DFT results

Rb3Ho2ErTe6 (C2/m); r²SCAN+rVV10; me* along b: 0.41 mₑ; effective electron mass in the a direction: 0.41 mₑ; me* (⊥ ab): 0.71 mₑ
MgFeCrO4 (Imma, orthorhombic); r²SCAN+U; effective electron mass in the a direction: 0.90 mₑ; me* along b: 16 mₑ; me*[001]: 38 mₑ